When melt-quenched amorphous W0.4Pb0.22Te0.38O2.18 is calculated with r²SCAN+rVV10 (remark: a learned potential made the glass), the harmonic specific heat at 100 K is 0.157 J/(g K), the harmonic specific heat at 150 K is 0.210 J/(g K), the harmonic specific heat at 200 K is 0.248 J/(g K), the harmonic specific heat at 250 K is 0.278 J/(g K), the harmonic specific heat at room temperature is 0.300 J/(g K) and the harmonic specific heat at 400 K is 0.330 J/(g K).
We ran r²SCAN+rVV10 on melt-quenched amorphous Ge0.41Sb0.07Se0.28S0.24 (remark: a learned potential made the glass) and found that its harmonic specific heat at 100 K is 0.237 J/(g K), its harmonic specific heat at 150 K is 0.290 J/(g K), its harmonic specific heat at 200 K is 0.318 J/(g K), its harmonic specific heat at 250 K is 0.333 J/(g K), its harmonic specific heat at room temperature is 0.342 J/(g K) and its harmonic specific heat at 400 K is 0.352 J/(g K).